Computed values

DFT-r2SCAN run on cubic LiNi2Si (space group Fm-3m) finished: volume of the unit cell (Z = 4) = 165.2 Å³, volume per atom = 10.32 Å³
r2SCAN+rVV10 run on rhombohedral K4H2Se (space group R-3m) finished: unit cell volume (hexagonal axes, 21 atoms) = 696.4 Å³, volume per atom = 33.16 Å³
DFT-PBEsol run on monoclinic Sr2Zn2InGa5 (space group C2) finished: cell volume = 418.2 Å³, number of formula units Z = 2
SevenNet-0 (machine-learned potential) run on RbFeSe2 (space group I-4m2) (remark: not the ground state) finished: cell volume (8 atoms) = 230.0 Å³